Calculated properties

Within r2SCAN shifted to the HSE06 gap, Ba5Pu2O12 [P-1, #2] is found to have a threshold energy for direct absorption of 1 per micrometer of 3.42 eV, a calculated excess of the optical onset over the energy gap of 0.05 eV, a threshold energy for direct absorption of 10 per micrometer of 3.53 eV, a direct absorption coefficient at 589 nm of 0.00 per μm and a maximum theoretical PV efficiency for a 0.5-micrometer-thick absorber (direct absorption only) of 1.5 %.
Within r2SCAN+rVV10 shifted to the HSE06 gap, Cs2MoO2S2 [C2/c] is found to have a threshold energy for direct absorption of 1 per micrometer of 3.26 eV, a calculated excess of the optical onset over the energy gap of 0.19 eV, a threshold energy for direct absorption of 10 per micrometer of 3.32 eV, a direct absorption coefficient at 589 nm of 0.00 per μm and a maximum theoretical PV efficiency for a 0.5-micrometer-thick absorber (direct absorption only) of 2.3 %.
RbAuS [Cmcm, #63] was studied in r2SCAN+rVV10 shifted to the HSE06 gap, where its threshold energy for direct absorption of 1 per micrometer equals 3.43 eV, its calculated excess of the optical onset over the energy gap equals 0.55 eV, its threshold energy for direct absorption of 10 per micrometer equals 3.79 eV, its direct absorption coefficient at 589 nm equals 0.00 per μm and its maximum theoretical PV efficiency for a 0.5-micrometer-thick absorber (direct absorption only) equals 1.9 %.
PbMgNpO6 [P-31c, #163] was studied in r2SCAN shifted to the HSE06 gap, where its threshold energy for direct absorption of 1 per micrometer equals 3.67 eV, its calculated excess of the optical onset over the energy gap equals 1.05 eV, its threshold energy for direct absorption of 10 per micrometer equals 3.96 eV, its direct absorption coefficient at 589 nm equals 0.00 per μm and its maximum theoretical PV efficiency for a 0.5-micrometer-thick absorber (direct absorption only) equals 1.2 %.
Within r2SCAN+rVV10 shifted to the HSE06 gap, RbAgBaBr4 [P21/m, #11] is found to have a threshold energy for direct absorption of 1 per micrometer of 4.33 eV, a calculated excess of the optical onset over the energy gap of 0.26 eV, a threshold energy for direct absorption of 10 per micrometer of 5.47 eV, a direct absorption coefficient at 589 nm of 0.00 per μm and a maximum theoretical PV efficiency for a 0.5-micrometer-thick absorber (direct absorption only) of 0.0 %.
Within r2SCAN shifted to the HSE06 gap, barium tetrafluorostannate (BaSnF4) [R-3m, #166] is found to have a threshold energy for direct absorption of 1 per micrometer of 5.12 eV, a calculated excess of the optical onset over the energy gap of 0.24 eV, a threshold energy for direct absorption of 10 per micrometer of 5.21 eV, a direct absorption coefficient at 589 nm of 0.00 per μm and a maximum theoretical PV efficiency for a 0.5-micrometer-thick absorber (direct absorption only) of 0.0 %.
C11H17NO9Zn [P1, #1] was studied in r2SCAN+rVV10 shifted to the HSE06 gap, where its threshold energy for direct absorption of 1 per micrometer equals 4.41 eV, its calculated excess of the optical onset over the energy gap equals 0.03 eV, its threshold energy for direct absorption of 10 per micrometer equals 4.57 eV, its direct absorption coefficient at 589 nm equals 0.00 per μm and its maximum theoretical PV efficiency for a 0.5-micrometer-thick absorber (direct absorption only) equals 0.0 %.
Ca2PbHfO6 [P21/c] was studied in r2SCAN shifted to the HSE06 gap, where its threshold energy for direct absorption of 1 per micrometer equals 4.39 eV, its calculated excess of the optical onset over the energy gap equals 0.48 eV, its threshold energy for direct absorption of 10 per micrometer equals 4.53 eV, its direct absorption coefficient at 589 nm equals 0.00 per μm and its maximum theoretical PV efficiency for a 0.5-micrometer-thick absorber (direct absorption only) equals 0.0 %.
Within r2SCAN+rVV10 shifted to the HSE06 gap, C36H30Ge2O2 [P-1] is found to have a threshold energy for direct absorption of 1 per micrometer of 5.40 eV, a calculated excess of the optical onset over the energy gap of 0.47 eV, a threshold energy for direct absorption of 10 per micrometer of 5.79 eV, a direct absorption coefficient at 589 nm of 0.00 per μm and a maximum theoretical PV efficiency for a 0.5-micrometer-thick absorber (direct absorption only) of 0.0 %.
benitoite-type KCdP3O9 was studied in r2SCAN shifted to the HSE06 gap, where its threshold energy for direct absorption of 1 per micrometer equals 7.34 eV, its calculated excess of the optical onset over the energy gap equals 1.07 eV, its threshold energy for direct absorption of 10 per micrometer equals 8.15 eV, its direct absorption coefficient at 589 nm equals 0.00 per μm and its maximum theoretical PV efficiency for a 0.5-micrometer-thick absorber (direct absorption only) equals 0.0 %.
Ga2Al2Sb2O9 [Pbam] was studied in r2SCAN shifted to the HSE06 gap, where its threshold energy for direct absorption of 1 per micrometer equals 4.60 eV, its calculated excess of the optical onset over the energy gap equals 0.64 eV, its threshold energy for direct absorption of 10 per micrometer equals 5.00 eV, its direct absorption coefficient at 589 nm equals 0.00 per μm and its maximum theoretical PV efficiency for a 0.5-micrometer-thick absorber (direct absorption only) equals 0.0 %.
Within r2SCAN shifted to the HSE06 gap + spin-orbit coupling, Na2BiScO4 [P2/m] is found to have a threshold energy for direct absorption of 1 per micrometer of 3.08 eV, a calculated excess of the optical onset over the energy gap of 0.23 eV, a threshold energy for direct absorption of 10 per micrometer of 3.62 eV, a direct absorption coefficient at 589 nm of 0.00 per μm and a maximum theoretical PV efficiency for a 0.5-micrometer-thick absorber (direct absorption only) of 3.2 %.
Within r2SCAN+rVV10 shifted to the HSE06 gap, C2H8N4O4S2 [P-1, #2] is found to have a threshold energy for direct absorption of 1 per micrometer of 4.26 eV, a calculated excess of the optical onset over the energy gap of 0.24 eV, a threshold energy for direct absorption of 10 per micrometer of 4.62 eV, a direct absorption coefficient at 589 nm of 0.00 per μm and a maximum theoretical PV efficiency for a 0.5-micrometer-thick absorber (direct absorption only) of 0.0 %.
Within r2SCAN shifted to the HSE06 gap, Cs2Zn3NpF12 [R-3m, #166] is found to have a threshold energy for direct absorption of 1 per micrometer of 6.34 eV, a calculated excess of the optical onset over the energy gap of 2.24 eV, a threshold energy for direct absorption of 10 per micrometer of 8.18 eV, a direct absorption coefficient at 589 nm of 0.00 per μm and a maximum theoretical PV efficiency for a 0.5-micrometer-thick absorber (direct absorption only) of 0.0 %.
SrAcAl3O7 [Cmm2, #35] was studied in r2SCAN shifted to the HSE06 gap, where its threshold energy for direct absorption of 1 per micrometer equals 6.06 eV, its calculated excess of the optical onset over the energy gap equals 0.28 eV, its threshold energy for direct absorption of 10 per micrometer equals 7.05 eV, its direct absorption coefficient at 589 nm equals 0.00 per μm and its maximum theoretical PV efficiency for a 0.5-micrometer-thick absorber (direct absorption only) equals 0.0 %.
Within r2SCAN shifted to the HSE06 gap, Ca4ZrTi3Ge4O20 [P-1, #2] is found to have a threshold energy for direct absorption of 1 per micrometer of 4.82 eV, a calculated excess of the optical onset over the energy gap of 0.18 eV, a threshold energy for direct absorption of 10 per micrometer of 5.06 eV, a direct absorption coefficient at 589 nm of 0.00 per μm and a maximum theoretical PV efficiency for a 0.5-micrometer-thick absorber (direct absorption only) of 0.0 %.
Ca5MnO6 [C2/m, #12] was studied in r2SCAN+U shifted to the HSE06 gap, where its threshold energy for direct absorption of 1 per micrometer equals 5.08 eV, its calculated excess of the optical onset over the energy gap equals 0.64 eV, its threshold energy for direct absorption of 10 per micrometer equals 5.93 eV, its direct absorption coefficient at 589 nm equals 0.00 per μm and its maximum theoretical PV efficiency for a 0.5-micrometer-thick absorber (direct absorption only) equals 0.0 %.
Within r2SCAN+rVV10 shifted to the HSE06 gap, C13H13N3OS [P21, #4] is found to have a threshold energy for direct absorption of 1 per micrometer of 3.02 eV, a calculated excess of the optical onset over the energy gap of 0.02 eV, a threshold energy for direct absorption of 10 per micrometer of 3.04 eV, a direct absorption coefficient at 589 nm of 0.00 per μm and a maximum theoretical PV efficiency for a 0.5-micrometer-thick absorber (direct absorption only) of 4.3 %.
Within r2SCAN+U shifted to the HSE06 gap, RaNi2(AsO4)2 [R-3, #148] is found to have a threshold energy for direct absorption of 1 per micrometer of 5.42 eV, a calculated excess of the optical onset over the energy gap of 0.64 eV, a threshold energy for direct absorption of 10 per micrometer of 5.65 eV, a direct absorption coefficient at 589 nm of 0.00 per μm and a maximum theoretical PV efficiency for a 0.5-micrometer-thick absorber (direct absorption only) of 0.0 %.
Within r2SCAN shifted to the HSE06 gap, barium hexahydroxocuprate(II) (Ba2Cu(OH)6) [P21/c, #14] is found to have a threshold energy for direct absorption of 1 per micrometer of 4.38 eV, a calculated excess of the optical onset over the energy gap of 0.07 eV, a threshold energy for direct absorption of 10 per micrometer of 6.20 eV, a direct absorption coefficient at 589 nm of 0.00 per μm and a maximum theoretical PV efficiency for a 0.5-micrometer-thick absorber (direct absorption only) of 0.0 %.
Within r2SCAN shifted to the HSE06 gap, Rb2Zn3S4 [Ibam, #72] is found to have a threshold energy for direct absorption of 1 per micrometer of 3.87 eV, a calculated excess of the optical onset over the energy gap of 0.04 eV, a threshold energy for direct absorption of 10 per micrometer of 4.83 eV, a direct absorption coefficient at 589 nm of 0.00 per μm and a maximum theoretical PV efficiency for a 0.5-micrometer-thick absorber (direct absorption only) of 0.1 %.
Within r2SCAN+rVV10 shifted to the HSE06 gap, C8H7ClO2 [P21/c, #14] is found to have a threshold energy for direct absorption of 1 per micrometer of 5.33 eV, a calculated excess of the optical onset over the energy gap of 0.05 eV, a threshold energy for direct absorption of 10 per micrometer of 5.41 eV, a direct absorption coefficient at 589 nm of 0.00 per μm and a maximum theoretical PV efficiency for a 0.5-micrometer-thick absorber (direct absorption only) of 0.0 %.
Within r2SCAN shifted to the HSE06 gap, Na2Zn(SeO4)2·2H2O [P-1, #2] is found to have a threshold energy for direct absorption of 1 per micrometer of 6.09 eV, a calculated excess of the optical onset over the energy gap of 0.64 eV, a threshold energy for direct absorption of 10 per micrometer of 6.75 eV, a direct absorption coefficient at 589 nm of 0.00 per μm and a maximum theoretical PV efficiency for a 0.5-micrometer-thick absorber (direct absorption only) of 0.0 %.
Sm4Si2O7Se3 [I41/amd, #141] was studied in r2SCAN shifted to the HSE06 gap (remark: 4f levels left out), where its threshold energy for direct absorption of 1 per micrometer equals 3.41 eV, its calculated excess of the optical onset over the energy gap equals 0.16 eV, its threshold energy for direct absorption of 10 per micrometer equals 3.77 eV, its direct absorption coefficient at 589 nm equals 0.00 per μm and its maximum theoretical PV efficiency for a 0.5-micrometer-thick absorber (direct absorption only) equals 1.6 %.